When CoMnNiPt (Pmmm) is calculated with LDA (remark: another spin order may be lower), the magnetic moment per formula unit is 5.35 μB.
We ran r2SCAN on BeGeLa2O6 (C2) and found that its magnetic moment is 0.00 μB/formula unit.
We ran PBE on HfSe2 (P63mc) and found that its total moment μ_tot is 0.00 μB per formula unit.
When B6CaNb2 (P6/mmm) is calculated with r2SCAN, the total magnetic moment is 0.00 μB per formula unit.
We ran r2SCAN on CIrLa (P213) and found that its magnetic moment is 0.00 μB per formula unit.
When Nb2Se (C2/m) is calculated with r2SCAN, the magnetic moment per formula unit is 0.00 μB.
We ran r2SCAN+D3 on SbBr3 (P63) and found that its magnetic moment is 0.00 μB/formula unit.
We ran r2SCAN on F6Mg2Ru (P42/mnm) and found that its magnetic moment is 0.00 μB per formula unit.
We ran rev-vdW-DF2 on BiIO2Pb (Cmcm) and found that its total magnetic moment per formula unit is 0.00 μB.
When H2MnO8S2 (P21/c) is calculated with r2SCAN+U, the net moment is 0.00 μB/formula unit.
We ran r2SCAN+rVV10 on HgS4Y2 (P-1) and found that its net magnetic moment is 0.00 μB/formula unit.
We ran r2SCAN+D4 on AgSbTe3 (R-3m) and found that its total spin moment per formula unit is 0.00 μB.
We ran r2SCANh on ilmenite-type MnNiO3 (R-3) and found that its magnetic moment is 1.0 μB per formula unit.
When L21 Au2InTi is calculated with r2SCAN, the total moment μ_tot is 0.00 μB per formula unit.
We ran rSCAN on Co4Ga3Mo (I4/mmm) (remark: another spin order may be lower) and found that its magnetic moment is 3.37 μB per formula unit.
When Mn2O3Sr (Cmmm) is calculated with PBE (remark: another spin order may be lower), the magnetic moment is 7.36 μB/formula unit.
We ran HSEsol on Al4InN5 (Cmc21) and found that its net moment is 0.00 μB/formula unit.
We ran r2SCAN on BiMgNa (P-62m) and found that its magnetic moment per formula unit is 0.00 μB.
We ran LDA on CoPd (P4/mmm) and found that its M_tot per f.u. is 2.21 Bohr magnetons.
When Cu3Au-type MnNi3 is calculated with vdW-DF, the net moment is 4.64 μB/formula unit.
We ran HSE06 on CuNOSn (Pmc21) and found that its magnetic moment is 0.00 μB/formula unit.
When BaHLiSe (P4/nmm) is calculated with r2SCAN, the total spin moment is 0.00 μB/formula unit.
We ran r2SCAN on lacunar spinel AlMo4S8 (F-43m) and found that its total spin moment is 1.00 μB per formula unit.
When diaspore (AlHO2) is calculated with r2SCAN+rVV10, the net moment is 0.00 μB/formula unit.
We ran r2SCAN+U on Mn2NbO12V3 (P1) and found that its magnetic moment per formula unit is 0.00 μB.
We ran r2SCAN on AgNa3O (Pm-3m) and found that its total spin moment is 0.00 μB per formula unit.
We ran r2SCANh on BeNaSb (P63/mmc) and found that its net moment per formula unit is 0.00 μB.
We ran r2SCAN on Fe2AuCo2NiGa2 (P-4m2) (remark: doubtful: it relaxed to a cell whose proportions differ from the given one's by over 8%; another spin order may be lower) and found that its total moment μ_tot is 9.66 μB per formula unit.
When Ba2Fe2O9SnSr (P-3m1) is calculated with rMS-RPBEl (remark: another spin order may be lower), the total moment μ_tot is 8.00 μB per formula unit.
When MgSi2Se5 (C2221) is calculated with r2SCAN+rVV10, the magnetic moment per formula unit is 0.00 μB.
We ran r2SCAN+rVV10 on Se3Y2 (P-3m1) and found that its net moment per formula unit is 0.00 μB.
We ran r2SCAN on CaCoInSiV4 (Pmma) (remark: the magnetic order is undecided) and found that its magnetic moment per formula unit is 0.33 μB.